Calculations on Ba2ScUS6 [P21/c] with r2SCAN+rVV10 shifted to the HSE06 gap yield a calculated E_onset − Eg of 0.51 eV, a threshold energy for direct absorption of 10 per micrometer of 3.03 eV, an α_dir(589 nm) of 0.00 per μm and a photovoltaic efficiency limit of a 0.5 μm film from direct optical transitions of 5.7 %.
With r2SCAN+rVV10 shifted to the HSE06 gap, we obtain for TlIBr2 [R-3m] a calculated E_onset − Eg of 0.37 eV, a threshold energy for direct absorption of 10 per micrometer of 2.74 eV, an α_dir(589 nm) of 0.00 per μm and a photovoltaic efficiency limit of a 0.5 μm film from direct optical transitions of 8.2 %.
With r2SCAN shifted to the HSE06 gap with spin–orbit coupling, we obtain for Bi3IrS6 [P21/m, No. 11] a calculated E_onset − Eg of 0.13 eV, a threshold energy for direct absorption of 10 per micrometer of 1.67 eV, an α_dir(589 nm) of 13 per μm and a photovoltaic efficiency limit of a 0.5 μm film from direct optical transitions of 28.5 %.
With r2SCAN shifted to the HSE06 gap, we obtain for Ca3BeON2 [P4/mmm] a calculated E_onset − Eg of 0.72 eV, a threshold energy for direct absorption of 10 per micrometer of 3.59 eV, an α_dir(589 nm) of 0.00 per μm and a photovoltaic efficiency limit of a 0.5 μm film from direct optical transitions of 3.4 %.
With r2SCAN+U shifted to the HSE06 gap, we obtain for K2CeYO4 [P2/m] a calculated E_onset − Eg of 0.12 eV, a threshold energy for direct absorption of 10 per micrometer of 6.29 eV, an α_dir(589 nm) of 0.00 per μm and a photovoltaic efficiency limit of a 0.5 μm film from direct optical transitions of 5.8 %.
With r2SCAN shifted to the HSE06 gap, we obtain for Hg2PdPuO6 [C2/m] a calculated E_onset − Eg of 0.01 eV, a threshold energy for direct absorption of 10 per micrometer of 2.18 eV, an α_dir(589 nm) of 5.7 per μm and a photovoltaic efficiency limit of a 0.5 μm film from direct optical transitions of 22.3 %.
With r2SCAN shifted to the HSE06 gap, we obtain for Cm5Tc2O12 [C2/m, No. 12] a calculated E_onset − Eg of 0.05 eV, a threshold energy for direct absorption of 10 per micrometer of 1.23 eV, an α_dir(589 nm) of 4.3 per μm and a photovoltaic efficiency limit of a 0.5 μm film from direct optical transitions of 30.4 %.
Calculations on RbNbF5 [C2/c, No. 15] with r2SCAN shifted to the HSE06 gap yield a calculated E_onset − Eg of 0.02 eV, a threshold energy for direct absorption of 10 per micrometer of 2.30 eV, an α_dir(589 nm) of 0.00 per μm and a photovoltaic efficiency limit of a 0.5 μm film from direct optical transitions of 10.5 %.